1. CuS2Br6 (space group P-1): rev-vdW-DF2 unit-cell volume 244.2 Å³, number of formula units Z 1
2. rhombohedral Mg₅Se₂Te₃ (space group R3m, rhombohedral): r2SCAN cell volume V (hexagonal axes) 919.6 Å³, number of formula units Z 3, volume per atom 30.65 Å³
3. trigonal RbAl(SeO₄)₂ (space group P-3, trigonal): r2SCAN volume of the conventional unit cell 178.7 Å³, number of atoms in the cell 12
4. trigonal CaYLi₂In₂ (space group P-3m1, trigonal): PET-OMat-S (machine-learned potential) unit cell volume (Z = 1) 153.0 Å³, volume per atom 25.49 Å³
5. α-cesium lead chloride: CHGNet 0.3.0 (machine-learned potential) cell volume (5 atoms) 189.4 Å³
6. Li3BO3 (space group P-1): r2SCAN cell volume (Z = 2) 129.4 Å³
7. zircon gadolinium vanadate: AM05 conventional cell volume (24 atoms) 327.1 Å³
8. orthorhombic PtGe₃ (space group Cmce, orthorhombic): r2SCAN unit cell volume 559.4 Å³, number of atoms in the cell 32
9. SnSi4 (space group Imm2): r2SCAN unit-cell volume 452.7 Å³, number of formula units Z 4, volume per atom 22.63 Å³
10. tetragonal LaOBiS₂ (space group P4/nmm, tetragonal): LDA unit cell volume 217.4 Å³, number of atoms in the cell 10, volume per atom 21.74 Å³
11. rhombohedral InAlO₃ (space group R3c, rhombohedral): PET-MAD-S 1.6+D3(BJ) (machine-learned potential) conventional cell volume (hexagonal axes) 302.6 Å³, number of atoms in the cell 30, volume per atom 10.09 Å³
12. Ti4C3O (space group Cmmm): SevenNet-0 (machine-learned potential) unit-cell volume (16 atoms) 162.2 Å³